First-principles data

Q: What does r2SCAN give for TbOs2Si2 (I4/mmm)?
A: The C11 is 301 GPa, the C12 is 107 GPa, the C13 is 129 GPa, the C33 is 263 GPa, the C44 is 92.0 GPa and the C66 is 120 GPa.